Calculated properties

Task: estimate the r²SCAN result for Sr2BiCuO6 [C2/m].
Answer: volume 14.2 Å³ per atom

Q: What does r²SCAN give for cubic intermetallic Sr3Ni4Sn4 [#217]?
A: The bulk modulus is 70 GPa.